According to r²SCAN+U shifted to the HSE06 gap, trigonal actinium cobalt technetium oxide (AcCoTcO$_6$) (space group P312) has a computed onset above band gap of 0.09 eV, an onset of direct absorption at 10 per μm of 2.97 eV, a direct absorption at 589 nm of 2.4 per μm and an efficiency of an ideal solar cell 0.5 μm thick by direct absorption of 18.5 %.
At the HSE06 level, the (100) surface plane of tetragonal TaRhNiZn intermetallic (space group I$\bar{4}$m2) (3.9 Å slab) (remark: doubtful: it includes the strain energy of another functional's geometry) shows a surface energy of 2.2 J/m².
At the r2SCAN level, cubic Nb$_3$In intermetallic (space group Pm$\bar{3}$n) shows a wavelength (dip in reflectance) of 510 nm and a reflectance (dip in reflectance) of 53 %.
According to r²SCAN+D4, monoclinic Li$_2$HgCdBi$_2$ intermetallic (space group P2$_1$/m) has a volume of 27 Å³ per atom.
According to r2SCAN, HP-KB3O5 (space group C2/c) has an energy above hull of 5 meV/atom, a cohesive energy of 6.32 eV/atom and a density of 2.71 g/cm³.
At the HSE06 level, trigonal thallium copper cadmium fluoride (Tl$_3$Cu$_2$CdF$_9$) (space group P$\bar{3}$m1) shows a sizes of the largest moments within atomic spheres (Cu) of 0.86 μB.
According to PBE0, tetragonal YAlO$_2$S (space group P4mm) (under biaxial strain of -2.4% in the (001) plane) has an onset of strong absorption (10 per μm) of 6.195 eV, a reflectance at 589 nm of 11.57 %, a refractive index at 589 nm of 2.031, an extinction coefficient at 589 nm of 0.000, a refractive index at 193 nm of 2.749 and an extinction coefficient at 193 nm of 0.385.
At the r²SCAN+rVV10 level, monoclinic Cs$_2$GeSe$_4$ (space group C2/m) shows a hole mass (along b) of 0.35 m_e, a hole mass (along a) of 2.7 m_e and a hole mass (normal to the ab plane) of 15 m_e.
At the r²SCAN+rVV10 level, HfO$_2$(101) [P4$_2$/nmc] covered by Cu(110) [Fm$\bar{3}$m], fit 3 (remark: this method failed a lab check: work of separation) shows a work of separation of 1.05 J/m².
According to r²SCAN+rVV10, monoclinic indium gallium arsenide (InGa$_2$As$_3$) (space group Cc) has a bulk over shear modulus of 1.73, a longitudinal sound speed of 4.73 km/s, a transverse sound speed of 2.70 km/s, a mean sound speed of 3.00 km/s, a Debye temperature of 309 K and a minimum lattice thermal conductivity of 0.67 W/(m K).
At the r²SCAN+D4 level, trigonal silver platinum telluride (AgPt$_4$Te$_4$) (space group P$\bar{3}$m1) shows an exfoliation energy of 37.3 meV/Å² and an exfoliation energy without the dispersion term of 17.2 meV/Å².
According to r2SCAN, Sc7Ru2Se2 (space group Imm2) has a mean Bader charge (Sc) of 1.35 e, a mean Bader charge (Ru) of -3.08 e and a mean Bader charge (Se) of -1.63 e.
At the r²SCAN+rVV10 level, tetragonal copper mercury aluminum selenide (CuHg$_2$AlSe$_4$) (space group I$\bar{4}$) (300 K) shows a cubic forces at classical thermal displacements percent of harmonic of 24, a four phonon percent of heat carrying phonons scattering of 37 and a tunnelling percent of conductivity of 13.
At the r²SCAN+rVV10 level, the (0001) surface of KBiSe2 (space group R-3m) (ending in half a plane of K over Se) shows a tensile surface stress averaged over directions of -0.1 N/m.
At the r²SCAN+U level, monoclinic barium uranium zirconium oxide (Ba$_2$UZrO$_6$) (space group C2/m) shows an energy above hull of 10 meV/atom and a density of 7.23 g/cm³.
At the r2SCAN level, the (102) surface plane of tetragonal zinc beryllium oxide (ZnBe$_3$O$_4$) (space group I$\bar{4}$2m) shows a surface energy of 1.3 J/m².
At the HSE06 + SOC level, tetragonal platinum aluminum phosphide (Pt$_5$AlP) (space group P4/mmm) shows a undoped Seebeck coefficient (300 K) of 0 μV/K, a undoped Seebeck coefficient (600 K) of 1 μV/K and a undoped Seebeck coefficient (900 K) of 1 μV/K.
According to r2SCAN, LiCaAlF$_6$ (LiCAF) (300 K) has a lattice thermal conductivity (a) of 4.5 W/(m K), a lattice thermal conductivity (b) of 4.5 W/(m K) and a lattice thermal conductivity (c) of 4.9 W/(m K). In experiments on it, the thermal conductivity is 5.5 W/(m K) (single crystal) and the thermal conductivity is 5.1 W/(m K) (single crystal, along c).
According to r2SCAN, monoclinic Y$_4$NSe$_2$S (space group P2/m) has a permittivity at 633 nm (ε1) of -2.4 and a permittivity at 633 nm (ε2) of 7.7.
At the r2SCAN level, La5Ti2O12 (space group C2/m) shows an electrons per atom (filled shells, O 2p) of 4.8 and a band centre from the Fermi level (filled shells, O 2p) of -1.51 eV.
At the r²SCAN+U level, monoclinic calcium titanium oxide (Ca$_4$Ti$_4$O$_{11}$) (space group Pm) shows an elastic constant (C11) of 265 GPa, an elastic constant (C12) of 94.9 GPa, an elastic constant (C13) of 82.5 GPa, an elastic constant (C22) of 233 GPa, an elastic constant (C23) of 78.4 GPa and an elastic constant (C33) of 280 GPa.
At the MACE-MPA-0 (machine-learned potential) level, orthorhombic BaAuInGa$_2$ intermetallic (space group Imm2) shows a formation energy of -0.5 eV per atom.
At the r²SCAN+rVV10 level, Cu2(dobdc) (C$_8$H$_2$Cu$_2$O$_6$) shows a computed least direct gap of 1.00 eV.
At the r2SCAN level, monoclinic platinum arsenide (Pt$_3$As$_2$) (space group C2/c) shows a states at Fermi level with spin-orbit coupling of 0.34 per eV per atom.